Calculated properties

Calculations on In2AlPSb2 (Cm) with SevenNet-0 (machine-learned potential) yield a unit cell volume (Z = 2) of 370.2 Å³ and a volume per atom of 30.85 Å³. With r²SCAN+U, we obtain for manganese titanate-II a unit cell volume (hexagonal axes, 30 atoms) of 323.1 Å³. Calculations on SrAl2HfO6 (R32, No. 155) with MACE-MPA-0+D3(BJ) (machine-learned potential) yield a unit cell volume (hexagonal axes) of 308.3 Å³ and a number of atoms in the cell of 30. Calculations on Y3CNS (P3m1) with HSE06 yield a unit cell volume (Z = 1) of 104.6 Å³. With PBEsol, we obtain for CaOF (C2/m) a unit cell volume (Z = 4) of 154.6 Å³ and a volume per atom of 12.88 Å³. Calculations on Mo3VTe8 (Imm2) with r²SCAN+rVV10 yield a unit cell volume (Z = 2) of 615.3 Å³. Calculations on VSbO5 (Pm, No. 6) with PET-MAD-S 1.6 (machine-learned potential) yield a unit cell volume of 88.35 Å³, a number of formula units Z of 1 and a volume per atom of 12.62 Å³. Calculations on zircon (ZrSiO4) with HSE06 yield a unit cell volume (Z = 4) of 261.3 Å³. Calculations on Ca4Bi9CdSbO30 (P3) with HSEsol yield a unit cell volume of 631.8 Å³, a number of formula units Z of 1 and a volume per atom of 14.04 Å³. Calculations on Cs2TiI6 (Fm-3m) with r2SCAN yield a unit cell volume (36 atoms) of 1578 Å³. With r2SCAN, we obtain for AgTiF6 (P21/c, No. 14) a unit cell volume of 214.6 Å³ and a number of formula units Z of 2. Calculations on CsH2SI (Pmma) with PET-OMat-S (machine-learned potential) (remark: doubtful: it relaxed to a cell whose proportions differ from the given one's by over 8%) yield a unit cell volume (Z = 2) of 384.7 Å³. Calculations on HfZr3S8 (C2/m, No. 12) with r2SCAN yield a unit cell volume of 488.2 Å³ and a number of atoms in the cell of 24. Calculations on CdCeCu2 (P63/mmc) with MACE-MPA-0 (machine-learned potential) yield a unit cell volume of 160.2 Å³ and a number of atoms in the cell of 8. Calculations on LaYNi4 (F-43m) with r²SCAN+rVV10 yield a unit cell volume of 370.8 Å³ and a number of formula units Z of 4. Calculations on YSc3AlInN6 (Pmm2, No. 25) with MACE-MPA-0 (machine-learned potential) yield a unit cell volume (Z = 1) of 141.9 Å³. With PBEsol, we obtain for Sc3InS6 (R3) a unit cell volume (hexagonal axes, 30 atoms) of 628.5 Å³ and a volume per atom of 20.95 Å³. Calculations on Y3BiRu4O14 (R-3m) with r2SCAN yield a unit cell volume (hexagonal axes) of 795.3 Å³ and a number of formula units Z of 3. Calculations on Hg4S2SeTe (P3m1, No. 156) with PBE yield a unit cell volume of 485.7 Å³ and a number of formula units Z of 2. Calculations on Mn2CoPt (P4/mmm, No. 123) with r2SCAN yield a unit cell volume (4 atoms) of 53.88 Å³. Calculations on Cu21Si2Ge (Immm, No. 71) with PET-MAD-S 1.6 (machine-learned potential) yield a unit cell volume (48 atoms) of 560.5 Å³. Calculations on Nb2GeSn (P-6m2, No. 187) with PBE yield a unit cell volume of 76.13 Å³ and a number of formula units Z of 1. Calculations on LaPt2Ge (Cmcm, No. 63) with r2SCAN yield a unit cell volume of 331.5 Å³ and a number of formula units Z of 4. Calculations on Pt3CuZn4 (Cmcm, No. 63) with PET-OMat-S (machine-learned potential) yield a unit cell volume (Z = 4) of 457.9 Å³.